First-principles data

PBEsol gives monoclinic PtAs2 (C2/c) a unit cell volume of 235.0 Å³, a number of formula units Z of 4 and a volume per atom of 19.58 Å³.
rVV10 predicts that hexagonal Zr2InN (P63/mmc) has a volume of the conventional unit cell of 143.0 Å³ and a number of formula units Z of 2.
r2SCAN gives willemite-II Si3N4 (I-43d) a volume of the conventional unit cell (28 atoms) of 267.1 Å³.
r2SCAN gives YRe2 (P63/mmc) a unit cell volume (12 atoms) of 222.8 Å³.
MACE-MPA-0 (machine-learned potential) gives B6Sb (R-3m) a unit cell volume (hexagonal axes, 42 atoms) of 445.2 Å³ and a volume per atom of 10.60 Å³.
PBE gives tetragonal Cd7Ge (P4/mmm) a unit-cell volume (Z = 1) of 174.4 Å³ and a volume per atom of 21.80 Å³.
PBEsol gives Pt3Zn3Bi2 (Pmm2) a unit cell volume (8 atoms) of 145.1 Å³.
HSE06 gives cubic WCo (Pm-3m) (remark: not the ground state) a volume of the unit cell (2 atoms) of 27.12 Å³.